PbBi5 [P-62m]
functional: PBE+D3
volume of the conventional unit cell: 188.2 Å³
number of formula units Z: 1
volume per atom: 31.37 Å³

Mo8Mn [I4/mmm]
functional: r2SCAN meta-GGA
volume of the conventional unit cell (18 atoms): 277.6 Å³

Nd2BiO2 [I4/mmm]
functional: HSE06 hybrid DFT
volume of the conventional unit cell (Z = 2): 228.4 Å³

Ge₂HfNi₂Ti [Cm, no. 8]
functional: DFT (PBEsol)
volume of the conventional unit cell (12 atoms): 184.5 Å³
volume per atom: 15.37 Å³

As₃Cs₅Si [P-62m, no. 189]
functional: r2SCAN meta-GGA
volume of the conventional unit cell: 426.6 Å³
number of formula units Z: 1

CoCuTi₂ [Fm-3m, no. 225]
functional: r2SCAN meta-GGA
volume of the conventional unit cell: 216.3 Å³
number of formula units Z: 4

MoO₆W [P2₁/m, no. 11]
functional: DFT-LDA
volume of the conventional unit cell: 217.7 Å³
number of formula units Z: 2

Mn₂Se₄Sn [Cmmm, no. 65]
functional: DFT (PBEsol)
volume of the conventional unit cell: 299.6 Å³
number of formula units Z: 2
volume per atom: 21.40 Å³

MgOTa [P2₁/m, no. 11]
functional: r2SCAN meta-GGA
volume of the conventional unit cell: 593.8 Å³
number of atoms in the cell: 48

Sr2HfSnO6 [P4/mcc]
functional: DFT (PBEsol)
volume of the conventional unit cell: 267.8 Å³
number of atoms in the cell: 20

PtScTi [Pnma, no. 62]
functional: r2SCAN meta-GGA
volume of the conventional unit cell: 222.7 Å³
number of formula units Z: 4

Se₄SnSr₃ [Cmmm, no. 65]
functional: r2SCAN+rVV10
volume of the conventional unit cell: 476.8 Å³
number of formula units Z: 2